- LaMgGa4 (P6/mmm): r²SCAN unscreened Drude plasma frequency ħω_p 4.77 eV, minimum unscreened ħω_p over polarizations 2.80 eV, lowest plasmon energy 13.32 eV, plasmonic quality factor −ε1/ε2 at 633 nm 0.61, solar absorptance of an opaque sample 30 %, luminous transmittance T_lum for a 10 nm thin film 22 %
- WSiO5 (C2/c): HSE computed band gap Eg 3.9 eV
- inverse spinel MgFe2O4 (Imma, orthorhombic), (110) face, top layer half a plane of Fe, then MgFeO4, from the bulk band edges: HSE conduction band minimum below the vacuum level 3.5 eV
- triclinic C14H7ClN4O5 (P-1, triclinic): r2SCAN+rVV10 energy above hull (E_hull) 471 meV atom⁻¹, cohesive energy Ec 5.20 eV atom⁻¹, D_calc 1.78 g/cm3
- orthorhombic Zr3Re10N20 (Pmma, orthorhombic): r²SCAN rigidity modulus 135 GPa, Young's modulus E 340 GPa
- triclinic C10H9NO5S (P-1, triclinic): r2SCAN+rVV10 rigidity modulus 3.3 GPa, Young's modulus E 9.1 GPa, Poisson's ratio 0.37, D_calc 1.63 g/cm3, bulk modulus B 11.0 GPa, universal elastic anisotropy (AU) 7.1
- tetragonal Rh2AuAl (P4/mmm, tetragonal): r²SCAN average QTAIM atomic volume of Rh 17.9 Å³, average QTAIM atomic volume of Au 17.5 Å³, average QTAIM atomic volume of Al 4.7 Å³
- monoclinic SrB2C8 (C2/c, monoclinic), temperature: 300: r²SCAN largest eigenvalue of κ_lat (r2SCAN, phonon BTE, T = 300 K) 82.24 W/m-K, lattice contribution to the thermal conductivity at 300 K (directional average, single isotope per element, r2SCAN + BTE) 57.13 W/m-K, r2SCAN BTE 4ph share of heat-carrying phonon scattering at T = 300 K 4.8 %, cutoff MFP giving half of the total lattice thermal conductivity at 300 K by the BTE with the r2SCAN meta-GGA 40.8 nm, κph,a (300 K, r2SCAN BTE) 65.72 W/m-K, lattice thermal conductivity along the b axis at 300 K (BTE, r2SCAN) 82.24 W/m-K
- glassy (SiO2)0.476(MgO)0.466(Ta2O5)0.032(La2O3)0.026: a learned potential mass density ρm 3.304 g/cm3, atomic density (N) 77.084 atoms/nm³, ⟨CN_cation⟩ 4.625
- triclinic C26H32Cl2N4NiO2 (P-1, triclinic): r2SCAN+rVV10 shifted to the HSE06 gap energy at which direct absorption first reaches 1 per micrometre 4.34 eV, computed blueshift of the absorption onset from the bandgap 0.37 eV, energy at which direct absorption first reaches 10 per micrometre 5.10 eV, α_direct at λ = 589 nm 0.00 per μm, maximum theoretical PV efficiency for a 0.5-micrometer-thick absorber (direct absorption only) 0.0 %
- orthorhombic MgCdSnO4 (Imma, orthorhombic): r²SCAN number of 2p electrons per oxygen atom in filled states 5.2, DOS-weighted average of E − E_VBM over occupied O 2p states -1.86 eV
- T1-phase NaNbO3 (Cmcm): r²SCAN electron effective mass along c 0.34 m0, electron m* (∥ b) 0.35 m0, electron effective mass along a 6.0 m0
- monoclinic C9H7NO4Zn (C2/c, monoclinic), point defect Cl_{O}, on the 8f position with (x, y, z) = (0.06, 0.1, 0.57): r2SCAN+rVV10 with HSE06 band edges (remark: further charges may be stable) zero-phonon transition energy for hole capture by the q = 0 defect 2.83 eV, relaxation energy for hole capture in charge state 0 0.57 eV, ⟨ħω⟩ (h⁺ capture, initial q = 0) 116 meV, classical nonradiative hole-trapping barrier (defect charge 0 before capture) 2.23 eV, luminescence band maximum for radiative capture of a hole by the defect with charge 0 2.26 eV, FWHM at 300 K of the luminescence from hole capture by a centre of charge 0 0.61 eV
- Pm-3m YZn(100) on I4/mmm K2HgO2(001): r2SCAN+rVV10 minimum atom–atom distance between film and substrate 2.12 Å, interfacial dipole energy 1.84 eV
- orthorhombic Ag2GeS2Te (Cmc2_1, orthorhombic), +4.5% shear, axes [010] and [001]: r²SCAN computed band gap Eg 0.8 eV
- C8H20N6NiS2 (P-1): r2SCAN+rVV10 stiffness coefficient c11 22.0 GPa, stiffness coefficient c12 8.8 GPa, stiffness coefficient c13 14.7 GPa, stiffness coefficient c22 26.4 GPa, stiffness coefficient c23 8.6 GPa, stiffness coefficient c33 41.7 GPa
- tetragonal Bi2O2Te (I4/mmm, tetragonal): HSE mean atomic volume 20 Å³ per atom
- tetragonal VGaAl2 (I-4m2, tetragonal): r²SCAN imaginary part of the interband dielectric function at 0.5 eV 16, imaginary part of the interband dielectric function at 0.75 eV 15, imaginary part of the interband dielectric function at 1 eV 15, imaginary part of the interband dielectric function at 1.25 eV 16, imaginary part of the interband dielectric function at 1.5 eV 25, imaginary part of the interband dielectric function at 2 eV 21
- orthorhombic YPTe (Pnma, orthorhombic): HSE computed lowest direct bandgap 0.16 eV, computed band gap with SOC 0.12 eV, computed direct band gap with SOC 0.12 eV
- hexagonal Ce3CuSiS7 (P6_3, hexagonal): r²SCAN electric field gradient Vzz at Cu 7.85 ×10²¹ V/m², copper electric field gradient (EFG) asymmetry parameter 0.00, modulus of the copper nuclear quadrupole coupling e²Qq/h 41.8 MHz, frequency of the uppermost Cu NQR line 20.9 MHz, electric field gradient Vzz at Si -0.76 ×10²¹ V/m², silicon electric field gradient (EFG) asymmetry parameter 0.00
- Cs2Rb3UO6 (C2/m): r²SCAN mean-field transition temperature TMF 123 K, TCW 122 K
- BaTe3 (P-421m): HSE computed lowest direct bandgap 1.60 eV, computed band gap with SOC 1.40 eV, computed direct band gap with SOC 1.40 eV
- Rh4NiZn (C2/m), (010) surface, 15.7 Å film: HSE (remark: doubtful: it includes the strain energy of another functional's geometry) specific surface energy 2.5 J m⁻²
- rhombohedral CaMgP2Se6 (R3, rhombohedral), holes: HSE06 with spin–orbit coupling max. power factor/τ (T = 300 K) 12 ×10¹⁰ W/(m K² s), max. power factor/τ (T = 600 K) 17 ×10¹⁰ W/(m K² s), max. power factor/τ (T = 900 K) 22 ×10¹⁰ W/(m K² s)
- tetragonal Zr8CuAl2 (P4/mmm, tetragonal): r²SCAN Fermi-level density of states 0.67 per eV per atom
- tetragonal Mn5S8 (P-4, tetragonal): r2SCAN+rVV10 largest local moment 3.90 μ_B, spontaneous magnetization 0.53 T, magnitude of the spin polarization at the Fermi level 86 %, E(lowest non-FM order) − E(FM) -61 meV per magnetic atom
- Sr3Ag7Zn2 (R-3m): r²SCAN R at λ = 450 nm 73 %, R at λ = 550 nm 77 %, R at λ = 633 nm 77 %, R at λ = 650 nm 78 %
- glassy Ti33.33O66.67 (at.%), point defect Cu_{i}, site-averaged: HSE (remark: this method missed its lab check; a learned potential made the glass; often inside a band) vertical charge transition level above the VBM, charge +2 to +3 -0.16 eV, vertical (Franck–Condon) +2 → +3 transition level below the CBM 4.41 eV
- monoclinic FeGe3Se2Te2 (Cm, monoclinic): GGA-PBEsol (remark: not the ground state) average distance from the Fe site to its 6 nearest neighbors 2.684 Å
- monoclinic PdSe2 (P2_1/c, monoclinic), (001)-plane biaxial strain: -1%: DFT-LDA lowest zone-center optical phonon frequency (negative if imaginary) 49.09 1/cm
- monoclinic KCuPdF6 (P2, monoclinic): r²SCAN ΔEf -1.9 eV atom⁻¹
- tetragonal LaAu2GaSn (P4/nmm, tetragonal), (001) face, top layer half a plane of Au, then Sn: r²SCAN mean in-plane tensile surface stress 0.8 N/m